DFT results

| Compound | Space group | Functional | Result |
|---|---|---|---|
| La3Bi2Te | Immm | r2SCAN+rVV10 | resistivity × MFP, worst axis 32.3 ×10⁻¹⁶ Ω m² |
| La2Cu4GaAl | P-3m1 | r²SCAN | resistivity × MFP, worst axis 16.7 ×10⁻¹⁶ Ω m² |
| Sr2CaPd4Sn3 | P-4m2 | r²SCAN | resistivity × MFP, worst axis 34.8 ×10⁻¹⁶ Ω m² |
| BaMg2Ag | R3m | r²SCAN | resistivity × MFP, worst axis 32.0 ×10⁻¹⁶ Ω m²; spin polarization P of the electric current -15 % |
| Ca2CuGa3 | Cm, #8 | r²SCAN | resistivity × MFP, worst axis 23.8 ×10⁻¹⁶ Ω m² |
| HfZrAuZn | Amm2, #38 | r²SCAN | resistivity × MFP, worst axis 29.1 ×10⁻¹⁶ Ω m² |
| FeRhPd | I4mm, #107 | r²SCAN | resistivity × MFP, worst axis 16.1 ×10⁻¹⁶ Ω m²; spin polarization P of the electric current 36 % |
| BaMgZn2Al | I-4m2, #119 | r²SCAN | resistivity × MFP, worst axis 18.6 ×10⁻¹⁶ Ω m²; spin polarization P of the electric current 17 % |
| La6NiAl2 | P-62m, #189 | r²SCAN | resistivity × MFP, worst axis 37.9 ×10⁻¹⁶ Ω m² |
| Ca8RhBi2 | C2/m, #12 | r²SCAN | resistivity × MFP, worst axis 92.4 ×10⁻¹⁶ Ω m²; spin polarization P of the electric current 30 % |
| CrGa | R-3m, #166 | r²SCAN | resistivity × MFP, worst axis 40.1 ×10⁻¹⁶ Ω m²; spin polarization P of the electric current -20 % |
| NiRh4ZnAl2 | P4/mmm, #123 | r²SCAN | resistivity × MFP, worst axis 19.0 ×10⁻¹⁶ Ω m²; spin polarization P of the electric current 45 % |